According to PBEsol, TiAl [P2/m] has an elastic-constant Debye temperature TD of 528.0 K.

At the PBEsol level, hexagonal close-packed Sr shows an elastic-constant Debye temperature TD of 136.3 K. Measurements on Sr (phase not stated) find a Debye temperature of 147 K (low temperature limit).